DFT results

compound  space group  method  result  lab value
triclinic KH$_2$PO$_4$ (potassium dihydrogen phosphate)  P$\bar{1}$  r²SCAN shifted to the HSE06 gap  n$_∞$ 1.51; clamped-ion dielectric permittivity ε(∞) 2.28; 589 nm refractive index 1.52; long-wavelength birefringence 0.052; Δn(589 nm) 0.054; ν$_d$ 87  KH2PO4 (I-42d): refractive index = 1.49 (single crystal), electronic permittivity = 2.28 (single crystal, at 500 nm, in the basal plane, square of index near 500 nm, not long-wavelength limit), size of the birefringence = 0.0339 (at 1064 nm)
hexagonal Ru2 Zr1  P6$_3$/mmc  DFT-r2SCAN  ρ$_{calc}$ 9.93 g/cm^3; formation energy with respect to competing phases 79 meV atom⁻¹; cohesive energy E$_c$ 6.48 eV atom⁻¹; electronic DOS g(E$_F$) 0.95 per eV per atom  -
triclinic C$_{20}$H$_{18}$N$_4$  P$\bar{1}$  r²SCAN+rVV10  stiffness matrix element C$_{11}$ 20.9 GPa; stiffness matrix element C$_{12}$ 13.2 GPa; stiffness matrix element C$_{13}$ 9.4 GPa; stiffness matrix element C$_{22}$ 31.2 GPa; stiffness matrix element C$_{23}$ 17.5 GPa; stiffness matrix element C$_{33}$ 18.8 GPa  -
orthorhombic Rh3 Ti1 Zr2  Immm  DFT-r2SCAN  B$_0$ 182 GPa  -
trigonal Au2 Ba1 Ca1 Zn2  P$\bar{3}$m1  DFT-r2SCAN  ρλ product along the least favorable axis 38.0 ×10⁻¹⁶ Ω m²  -
cubic C6 Mn23  Fm$\bar{3}$m  DFT-r2SCAN  average phonon frequency of the Mn atoms 227 cm⁻¹; average phonon frequency of the C atoms 445 cm⁻¹  -
D019 yttrium trialuminide  -  r²SCAN+rVV10  work of adhesion to Mg(0001) (r2SCAN+rVV10) 1.96 J/m2; Mg(0001) interface energy σ$_{int}$ from r2SCAN+rVV10 0.30 J/m2; r2SCAN+rVV10 wetting ratio with Mg(0001) 1.38  -
In2BiP  P-4m2  DFT (LDA)  mean atomic volume 31 Å³/atom  -